First-principles data

Crystal & Space group & System & Functional & Remark & Result \\
\hline
BiGa₂O₄ & I4₁/amd & - & DFT (r2SCAN) & - & net magnetic moment μ 0.00 μB per atom \\
rock-salt lead monoselenide & Fm-3m & platinum-on-lead substitution, 1-in-16 replacement & hybrid DFT (HSE06) & doubtful & net spin magnetization integrated over the cell 2 μ_B; maximum site-projected spin moment 0.939 μ_B \\
WMo₄S₁₀ & Cm & - & PET-OMat-S+D3(BJ) (machine-learned potential) & - & VRH shear modulus G 36.65 GPa; modulus of elasticity (Hill average) 90.82 GPa; Poisson's ratio (Voigt–Reuss–Hill average) 0.239 \\
CaPdSnGe & R3m & - & PET-MAD-S 1.6 (machine-learned potential) & - & elastic modulus C44 14.43 GPa; Poisson's ratio (Voigt–Reuss–Hill average) 0.407; vL (polycrystal) 3.623 km/s; isotropic aggregate VS 1.433 km/s; θD from elastic constants 168.1 K \\
Zn₄SSe₂Te & I-42m & - & BEEF-vdW & - & lowest zone-centre optic mode frequency (negative when imaginary) 69.98 cm-1 \\
Na₃Li₂SbO₅ & C2/m & - & G₀W₀@r²SCAN (with r²SCAN's spin-orbit coupling added) & - & theoretical smallest direct gap from G0W0 with spin-orbit coupling 5.36 eV; theoretical direct QP gap minus fundamental QP gap (G_0W_0, SOC included) 0.35 eV \\
Pr₂ScRhO₆ & P2₁/c & - & DFT (r2SCAN) & - & first-neighbor distance r(Rh–O) 2.05 angstrom; first-neighbor distance r(Sc–O) 2.07 angstrom; first-neighbor distance r(Pr–O) 2.38 angstrom \\
(110) MnPd₃Ga₂ surface & P4/mmm & t_film = 4.4 Å & DFT (PBEsol) & - & density of states within about 0.2 eV of the Fermi energy 0.512 states/eV per atom; maximum site-projected spin moment 4.015 μ_B \\
Sc2Se2S & Immm & - & r²SCAN + SOC & - & energy separation of the spin-split valence bands 0.00 meV; linear-in-k valence-band spin-splitting parameter 0.00 eV Å; SOC-induced conduction-band spin splitting 0.00 meV; spin-splitting parameter α of the conduction band 0.00 eV Å \\
BiAuBr6 & P-1 & - & r²SCAN+rVV10 & - & valence-band hole effective mass at an angle of 5° to c 2.7 m₀; hole effective mass at 13° from the b axis 4.2 m₀; hole eff. mass (6° from bc-plane normal) 7.5 m₀ \\
GaMoO4 & C2/m & - & DFT (r2SCAN) & - & V/N 12.4 Å³ per atom \\
Ge2SO3 & Cm & - & BEEF-vdW & - & V/N 14.8 Å³ per atom \\